Computed values

According to AM05, triclinic Ca<sub>3</sub>Zr<sub>3</sub>Te<sub>3</sub>S<sub>2</sub>O<sub>16</sub> (P1, triclinic) (close pair) (remark: doubtful: it includes the strain energy of another functional's geometry) has an energy of the pair relative to the two isolated defects of 0.221 eV.